tetragonal MnPdAuZn [I-4m2]; r2SCAN; resistivity times mean free path along worst axis 14.0 ×10⁻¹⁶ Ω m²
tetragonal Li2La2Rh4B [I4/mmm]; r2SCAN; resistivity times mean free path along worst axis 30.0 ×10⁻¹⁶ Ω m²
hexagonal ScCr2B6 [P6/mmm]; r2SCAN; resistivity times mean free path along worst axis 23.7 ×10⁻¹⁶ Ω m²; spin polarisation of current -31 %
orthorhombic Y4RhGa3 [Pmm2]; r2SCAN; resistivity times mean free path along worst axis 61.7 ×10⁻¹⁶ Ω m²; spin polarisation of current 1 %
trigonal Cs3Ag2AcF9 [P-3m1]; r2SCAN; resistivity times mean free path along worst axis 294 ×10⁻¹⁶ Ω m²; spin polarisation of current -100 %
orthorhombic YMgCu10 [Pmmm]; r2SCAN; resistivity times mean free path along worst axis 15.0 ×10⁻¹⁶ Ω m²
tetragonal Zr2Rh4Pd2B [I4/mmm]; r2SCAN; resistivity times mean free path along worst axis 26.4 ×10⁻¹⁶ Ω m²
Y4Sb2AsS [P2/m]; r²SCAN+rVV10; resistivity times mean free path along worst axis 29.2 ×10⁻¹⁶ Ω m²
orthorhombic TaNb6Rh [Amm2]; r2SCAN; resistivity times mean free path along worst axis 8.68 ×10⁻¹⁶ Ω m²
orthorhombic Nb6VMo5 [Immm]; r2SCAN; resistivity times mean free path along worst axis 12.3 ×10⁻¹⁶ Ω m²
monoclinic Y6CO2N2 [C2/m]; r2SCAN; resistivity times mean free path along worst axis 32.9 ×10⁻¹⁶ Ω m²
rhombohedral Y2Ni15Ru2 [R-3m]; r2SCAN; resistivity times mean free path along worst axis 16.7 ×10⁻¹⁶ Ω m²; spin polarisation of current 41 %
Ti2Nb3Mo4 [P-3m1]; r2SCAN; resistivity times mean free path along worst axis 9.46 ×10⁻¹⁶ Ω m²
monoclinic ordered AgTe0.5S0.5 [C2]; r2SCAN; resistivity times mean free path along worst axis 49.4 ×10⁻¹⁶ Ω m²
monoclinic VAsP [C2/m]; r2SCAN; resistivity times mean free path along worst axis 114 ×10⁻¹⁶ Ω m²
CaMgGa2 [Pnma]; r2SCAN; resistivity times mean free path along worst axis 30.3 ×10⁻¹⁶ Ω m²
monoclinic Ca2Mg4Zn3 [C2/m]; r2SCAN; resistivity times mean free path along worst axis 35.9 ×10⁻¹⁶ Ω m²
orthorhombic Hf3Zr2In3 [Pmmm]; r2SCAN; resistivity times mean free path along worst axis 24.3 ×10⁻¹⁶ Ω m²
monoclinic Eu11Zn6As12 [C2/m]; r²SCAN+rVV10; resistivity times mean free path along worst axis 277 ×10⁻¹⁶ Ω m²; spin polarisation of current 19 %
tetragonal Ti2VIr2CuAl2 [P-4m2]; r2SCAN; resistivity times mean free path along worst axis 36.4 ×10⁻¹⁶ Ω m²; spin polarisation of current 83 %
monoclinic Y3PTe2 [C2/m]; r²SCAN+rVV10; resistivity times mean free path along worst axis 39.5 ×10⁻¹⁶ Ω m²
monoclinic Mg2TiTaN4 [P2/m]; r2SCAN; resistivity times mean free path along worst axis 28.5 ×10⁻¹⁶ Ω m²
Ag2ZnAl [P4/mmm]; r2SCAN; resistivity times mean free path along worst axis 11.6 ×10⁻¹⁶ Ω m²
monoclinic Tl3USe3 [P2_1/m]; r²SCAN+rVV10; resistivity times mean free path along worst axis 175 ×10⁻¹⁶ Ω m²; spin polarisation of current 18 %